{"formula": "Ru4B5", "sg": "P63/mmc", "xc": "the RPA on formation and cohesion (on r2SCAN's orbitals)", "ΔE_f^RPA [eV/atom]": -0.31, "RPA cohesive energy [eV/atom]": 6.34}